iodosodalite (Na4Al3Si3O12I) / DFT (r2SCAN) / largest component of the Pockels tensor: 0.25 pm/V / (n³r)_max: 0.89 pm/V / highest n³r normalized by the relative permittivity in the field direction: 0.17 pm/V / refr. index: 1.533
BaFe2AsN2 (P21/m) / DFT (r2SCAN) / barium 5p occupation number per atom: 6.0 / occupied Ba 5p band center relative to the Fermi level: -13.34 eV / iron 3d occupation number per atom: 6.5 / occupied Fe 3d band center relative to the Fermi level: -3.27 eV / arsenic 4s occupation number per atom: 1.7 / occupied As 4s band center relative to the Fermi level: -11.55 eV
MoCl6 (#162), 1 GPa / HSE06+D3 / computed direct band gap: 1.890 eV
MoCo6Al (P-6m2), Mn substituting for Co (site 2 of 2), 1 in 18 / DFT (PBEsol) / lattice parameter a: 5.017 Å / lattice parameter c: 4.011 Å / avg. dopant–NN distance (12 neighbors): 2.503 Å / lattice volume change on a per-atom basis: -0.601 %
lanthanum oxycarbonate (La2O2(CO3)) (#15) / hybrid DFT (HSE06) / computed electronic band gap: 5.47 eV
Ta2NbN3 (Amm2) / hybrid DFT (HSE06) / DOS within ~0.4 eV of E_F: 0.027 states/eV per atom
cobalt mercury selenocyanate (HgCo(SeCN)4) (#82) / DFT (r2SCAN) / V_zz at the Co nucleus: 0.29 ×10²¹ V/m² / EFG asymmetry parameter η at the Co site: 0.00 / abs(C_Q) for Co: 2.93 MHz / maximum cobalt nuclear quadrupole resonance (NQR) frequency: 0.628 MHz / EFG asymmetry parameter η at the C site: 0.00
CaFeSi2O6 (#15) / r2SCAN+U / wavenumber shift per unit pressure of the highest-lying mode: 5.6 cm-1/GPa / Grueneisen coefficient of the highest-lying vibrational mode: 0.60 / bulk modulus: 112 GPa; vs expt.: bulk modulus = 120 GPa (hedenbergite)
Th3P4-type zirconium(IV) nitride, (001) plane strained biaxially by +2%, remaining dimensions unchanged / Hartree-Fock / lowest optical-branch frequency at the BZ center (negative for an imaginary mode): 47.38 cm⁻¹
Fr2LiInSb2 (#72) / r2SCAN+rVV10 / V_zz at the Fr nucleus: -4.14 ×10²¹ V/m² / EFG asymmetry parameter η at the Fr site: 0.84 / V_zz at the Li nucleus: 0.07 ×10²¹ V/m² / EFG asymmetry parameter η at the Li site: 0.92 / abs(C_Q) for Li: 0.068 MHz / maximum lithium nuclear quadrupole resonance (NQR) frequency: 0.039 MHz
SrAu2GeS2Se2 (C2) / PET-OMat-S (machine-learned potential) / lowest optical-branch frequency at the BZ center (negative for an imaginary mode): 32.89 cm⁻¹
hcp tin(0001), 21.3 Å slab / HSE12 / WF: 3.94 eV; vs expt.: Sn (I41/amd): work function = 4.3 eV (clean surface)